When Sb4SiTe7 (P-3m1) is calculated with r2SCAN+rVV10, the bulk modulus B is 34 GPa.
When Fe2Mn3Ni9Pd (Imm2) is calculated with PET-OMat-S (machine-learned potential), the bulk modulus B is 157 GPa.
When Pd3Ag2Au6 (C2/m) is calculated with r²SCAN, the bulk modulus B is 153 GPa.
We ran r²SCAN on AlCa2Cu2 (Immm) and found that its bulk modulus B is 53 GPa.